Calculated properties

Q: What does PET-OMAD-S (machine-learned potential) give for La5PtZn4 in P4/mmm?
A: The unit cell volume is 246.6 Å³ and the number of formula units Z is 1.

Q: What does r2SCAN give for rhombohedral RbTa8C4Se8 in R3m?
A: The volume of the unit cell (hexagonal axes, 63 atoms) is 1354 Å³.

Q: What does r2SCAN give for Na2MnGe2S6 in Cc?
A: The volume of the conventional unit cell (44 atoms) is 1044 Å³.

Task: estimate the PET-OMat-S (machine-learned potential) result for MgMnO3 in R-3.
Answer: unit-cell volume (hexagonal axes, Z = 6) 302.5 Å³ and volume per atom 10.08 Å³

Q: What does r2SCAN give for tetragonal Ti2Ni4Pd5Al in P4/mmm?
A: The unit-cell volume (Z = 1) is 158.0 Å³.

Task: estimate the HSE06 result for monoclinic NaIBr2 in C2/m.
Answer: unit-cell volume (Z = 2) 308.7 Å³

Task: estimate the HSE03 result for Ti2WSi2 in P4/mbm.
Answer: conventional cell volume 145.6 Å³ and number of formula units Z 2

Task: estimate the PBE0 result for monoclinic BeSnPAs in Cc.
Answer: unit cell volume 332.4 Å³ and number of formula units Z 4

Q: What does r2SCAN give for orthorhombic MoIrSi in Pnma?
A: The cell volume V (Z = 4) is 170.0 Å³.

Q: What does MS0 give for hexagonal NaBeSb in P6_3/mmc?
A: The unit cell volume (6 atoms) is 139.4 Å³.

Q: What does MACE-MPA-0 (machine-learned potential) give for trigonal Hf2ZrO6 in P-3m1?
A: The unit cell volume (9 atoms) is 99.60 Å³.

Q: What does PBEsol give for Ir2CoNiCu2Al6 in I4mm?
A: The cell volume V is 302.2 Å³, the number of atoms in the cell is 24 and the volume per atom is 12.59 Å³.

Task: estimate the r²SCAN+rVV10 result for monoclinic Ba2AlSbAs in P2_1/m.
Answer: unit cell volume (Z = 2) 350.1 Å³

Task: estimate the r²SCAN+U+rVV10 result for CuRe2O8 in P-1.
Answer: unit-cell volume (11 atoms) 159.5 Å³ and volume per atom 14.50 Å³

Q: What does PET-OMAD-S (machine-learned potential) give for orthorhombic Mg2ZnO3 in Cmc2_1?
A: The volume of the unit cell (Z = 4) is 285.3 Å³.

Q: What does r2SCAN give for hexagonal NiPtSi in P-62m?
A: The unit-cell volume is 113.3 Å³ and the number of formula units Z is 3.

Q: What does PBEsol give for orthorhombic AlIn3P3As in Amm2?
A: The volume of the unit cell (16 atoms) is 394.2 Å³.

Task: estimate the PET-OMAD-S (machine-learned potential) result for trigonal TiSiC2 in P3m1.
Answer: unit cell volume 46.37 Å³ and number of atoms in the cell 4

Q: What does GAM give for rhombohedral Rb3K2CuAsP in R3m?
A: The unit cell volume (hexagonal axes, 24 atoms) is 826.0 Å³ and the volume per atom is 34.42 Å³.

Q: What does PET-OMat-S+D3(BJ) (machine-learned potential) give for RbSnAs in P3m1?
A: The conventional cell volume is 99.77 Å³ and the number of formula units Z is 1.

Task: estimate the rMS-RPBEl result for trigonal Sn2GePb9 in P3m1.
Answer: cell volume V 474.2 Å³, number of atoms in the cell 12 and volume per atom 39.52 Å³

Q: What does r2SCAN give for orthorhombic Li5BO4 in Pmmn?
A: The unit cell volume is 158.6 Å³ and the number of formula units Z is 2.

Q: What does r²SCAN+D4 give for monoclinic MoTeS in P2_1/m?
A: The unit cell volume (Z = 2) is 135.4 Å³.

Q: What does r2SCAN give for YMgIn3SnN6 in P3?
A: The unit cell volume is 541.1 Å³ and the number of atoms in the cell is 36.

Q: What does PET-OMAD-S (machine-learned potential) give for hexagonal GeZrN2 in P-6m2?
A: The unit-cell volume (4 atoms) is 48.95 Å³.

Task: estimate the r²SCAN+rVV10 result for SrScF5 in Cmcm.
Answer: conventional cell volume (Z = 4) 445.2 Å³

Q: What does LAK give for rhombohedral RbICl6 in R-3m?
A: The unit cell volume (hexagonal axes, 24 atoms) is 715.9 Å³ and the volume per atom is 29.83 Å³.

Task: estimate the r2SCAN result for tetragonal ZnAl8 in I4/mmm.
Answer: unit cell volume (18 atoms) 283.0 Å³

Q: What does r2SCAN give for trigonal NaAgBaCoV2O8 in P3m1?
A: The unit cell volume (Z = 1) is 187.7 Å³.

Q: What does r2SCAN give for tetragonal Ti3Ni2Zn3 in P4/mmm?
A: The unit-cell volume (8 atoms) is 112.8 Å³.

Task: estimate the PET-OMat-S (machine-learned potential) result for Ge5S3Te2 in I4/mmm.
Answer: cell volume (20 atoms) 465.3 Å³

Q: What does PBEsol give for tetragonal Zr2O in P4_2/mnm?
A: The volume of the unit cell (Z = 2) is 93.56 Å³ and the volume per atom is 15.59 Å³.